Formula  Space group  System  Method  Remark  Result
Ge3InGaTe6  R3m, rhombohedral  -  r2SCAN+rVV10  -  density of states within about 0.4 eV of the Fermi level 0.266 states/eV per atom
CoPd4  I4/mmm, tetragonal  120° spin-spiral state  PBEsol  -  density of states within about 0.4 eV of the Fermi level 1.636 states/eV per atom; largest spin moment on one atom 1.900 μB; energy relative to the parallel start 235.8 meV per Co atom
Sr3Ag2Zn2Sb4  P-3m1, trigonal  strained +2.25% in shear between [1-100] and [0001]  BLYP  -  density of states within about 0.4 eV of the Fermi level 0.075 states/eV per atom
Au3Cu  Pm-3m  -  HSE06  -  density of states within about 0.4 eV of the Fermi level 0.239 states/eV per atom
HfTiVTa2C5  Pm, monoclinic  (001) plane strained biaxially by +2.4%, remaining dimensions unchanged  HSE06  -  density of states within about 0.4 eV of the Fermi level 0.241 states/eV per atom; energy relative to the unstrained cell 26.39 meV/atom; mean in-plane stress, positive in tension 15.59 GPa
VSn4  I-42m, tetragonal  [100] axis strained uniaxially by +1%  r2SCAN  -  density of states within about 0.4 eV of the Fermi level 0.397 states/eV per atom
Zr5Cu2Al  C2/m, monoclinic  -  PBEsol  doubtful: it relaxed to a cell whose proportions differ from the given one's by over 8%  density of states within about 0.4 eV of the Fermi level 0.847 states/eV per atom
SrZrPd2  P4/mmm, tetragonal  neutral V_Zr, cell size N_atoms = 32  HSE06  -  density of states within about 0.4 eV of the Fermi level 0.503 states/eV per atom